Simulation summary

triclinic AuAsTe in P$\bar{1}$ was studied in r2SCAN+rVV10, where its Au-5d N(E$_F$) per eV per Au atom equals 0.17, its As-4s N(E$_F$) per eV per As atom equals 0.057, its As-4p N(E$_F$) per eV per As atom equals 0.27, its Te-5s N(E$_F$) per eV per Te atom equals 0.012 and its Te-5p N(E$_F$) per eV per Te atom equals 0.42.

Within r²SCAN, Ca3Ni2Ga3 in Cmcm is found to have a modulus of rigidity of 24.6 GPa, a Young modulus of 64.4 GPa, a transverse contraction ratio of 0.31, a mass density of 4.49 g cm⁻³, a bulk modulus −V(∂P/∂V) of 55.6 GPa and a universal anisotropic index of 0.58.

Cu at the Li position (Cu$_{\mathrm{Li}}$) in tetragonal Li$_2$CN$_2$ in I4/mmm (in the growth that favours it most) was studied in r2SCAN with HSE06 band edges, where its defect formation energy at mid-gap equals 1.93 eV.

Within HSE06+D3, orthorhombic Tb$_4$GaSbS$_9$ in Aea2 is found to have a ΔH$_f$ of -1.8 eV per atom.

Hf2TiNi2Rh2As4 in Pm was studied in r²SCAN, where its rms vibrational amplitude of Ni in the a direction at 298 K equals 0.084 Å, its rms vibrational amplitude of Ni in the b direction at 298 K equals 0.075 Å, its u$_{rms}$,∥c(Ni, 298 K) equals 0.075 Å, its rms vibrational amplitude of Rh in the a direction at 298 K equals 0.075 Å, its rms vibrational amplitude of Rh in the b direction at 298 K equals 0.076 Å and its u$_{rms}$,∥c(Rh, 298 K) equals 0.076 Å.

Within N12-SX, orthorhombic Bi$_2$TeO$_6$ in Cmce is found to have a computed VBM–CBM gap of 3.0 eV.

Within r2SCAN+SOC, orthorhombic Ba$_2$AuZn$_3$ in Fmmm is found to have a density of states N(E) averaged over approximately E$_F$ ± 0.4 eV of 0.686 states/eV per atom.

cubic MgZnCo$_4$S$_8$ in F$\bar{4}$3m (-2% biaxial strain in the (111) plane) was studied in HSE06, where its volume equals 16 A^3/atom.

Within r²SCAN, MgZnAl4 in Cmc21 is found to have a plasma frequency ω$_p$ of 9.06 eV, a r.m.s. Fermi speed of 11.8 ×10⁵ m/s, a ρ$_{0λ}$ product of 7.53 ×10⁻¹⁶ Ω m², a lowest plasma frequency ω$_p$ of 8.50 eV, a max. plasma freq. of 9.46 eV and a ρ$_{0λ}$ along the best axis of 6.83 ×10⁻¹⁶ Ω m².

tetragonal TiMn$_2$Co$_5$ in I4/mmm was studied in r²SCAN, where its magnetization equals 1.68 T and its spin polarization of the density of states at the Fermi level equals -5 %.

Within PET-OMAD-S (machine-learned potential), rhombohedral ordered Mg$_{0.2}$Cd$_{0.8}$Se in R3m is found to have a Hill shear modulus of 13.94 GPa, a Young's modulus E in the Hill approximation of 38.26 GPa, an elastic stiffness c11 of 72.98 GPa, an elastic stiffness c12 of 40.56 GPa, an elastic stiffness c13 of 36.09 GPa and an elastic stiffness c33 of 76.71 GPa.

Within r²SCAN, cubic Ni$_3$RhGe$_8$ in Pm$\bar{3}$m is found to have a volume of 16 A^3/atom.

Within r²SCAN, Ni-Zr metallic glass (50 at.% Zr, balance Ni) (remark: a learned potential made the glass; this method failed its lab check) is found to have a total thermal conductivity (T = 600 K) of 9.43 W/m·K.

Pd3InO6 in Cmmm was studied in r²SCAN, where its imaginary part of the interband dielectric function at 0.5 eV equals 11, its imaginary part of the interband dielectric function at 0.75 eV equals 4.1, its imaginary part of the interband dielectric function at 1 eV equals 3.0, its imaginary part of the interband dielectric function at 1.25 eV equals 2.3, its imaginary part of the interband dielectric function at 1.5 eV equals 3.4 and its imaginary part of the interband dielectric function at 2 eV equals 11.

Within r2SCAN+rVV10 with HSE06 band edges, a film of Pnna BiNbO$_4$(010) on Pmc2$_1$ AlGaN$_2$(100) [wurtzite (11-20)] is found to have a valence-band offset (BiNbO$_4$ minus AlGaN$_2$) of -1.64 eV and a conduction-band offset (BiNbO$_4$ minus AlGaN$_2$) of -1.89 eV.

Within r2SCAN+U, monoclinic Sr$_5$Cr$_3$O$_{12}$F in P2$_1$ is found to have a ΔH$_f$ of -2.8 eV per atom.